Computed values

CsSnSe3 (P-1), substitutional P impurity at the Se site, Wyckoff position 2i (0.19, 0.62, 0.61)
functional: r²SCAN+rVV10 with HSE06 band edges
emission width at 300 K (hole capture at charge -1): 0.34 eV

BaAu2O4 (I41/a), substitutional C impurity at the O site
functional: r²SCAN with HSE06 band edges
remark: further charges may be stable
emission width at 300 K (hole capture at charge -1): 0.36 eV

Ba2Hf3O8 (C2/m), substitutional N impurity at the O site, Wyckoff position 4i (0.09, 0, 0.4)
functional: r²SCAN with HSE06 band edges
emission width at 300 K (electron capture at charge 0): 0.68 eV

RbTmP4O12 (P21/c), substitutional N impurity at the O site, 4e site (0.27, 0.05, 0.6)
functional: r²SCAN with HSE06 band edges
remark: further charges may be stable
emission width at 300 K (electron capture at charge 0): 0.86 eV

Ti2O(PO4)2 (P-1), substitutional Al impurity at the Ti site, Wyckoff position 2i (0.14, 0.38, 0.31)
functional: r²SCAN with HSE06 band edges
remark: further charges may be stable
emission width at 300 K (electron capture at charge 0): 0.90 eV

KCu2NbSe4 (Ama2), W on Nb's site
functional: r²SCAN+rVV10 with HSE06 band edges
emission width at 300 K (hole capture at charge 0): 0.24 eV

Ba2HfO4 (I4/mmm), K on Ba's site
functional: r²SCAN with HSE06 band edges
emission width at 300 K (electron capture at charge 0): 0.61 eV

leiteite ZnAs2O4, substitutional F impurity at the O site, 4e site (0.5, 0.24, 0.69)
functional: r²SCAN+rVV10 with HSE06 band edges
emission width at 300 K (hole capture at charge 0): 0.69 eV

CrVO4-type InPO4, substitutional Cl impurity at the O site, Wyckoff site 8f, x = 0, y = 0.25, z = 0.06
functional: r²SCAN with HSE06 band edges
emission width at 300 K (hole capture at charge 0): 0.78 eV

Ca2VO4Cl (Pbcm), interstitial H
functional: r²SCAN with HSE06 band edges
emission width at 300 K (hole capture at charge 0): 0.74 eV

GaAl2As3 (Cc), Al vacancy defect, 4a site at (0.5, 0.08, 0.5)
functional: r²SCAN with HSE06 band edges
remark: further charges may be stable
emission width at 300 K (hole capture at charge 0): 0.35 eV

SrZr(PO4)2 (P-1), O vacancy defect, Wyckoff position 2i (0.31, 0.9, 0.58)
functional: r²SCAN with HSE06 band edges
remark: further charges may be stable
emission width at 300 K (electron capture at charge +1): 0.90 eV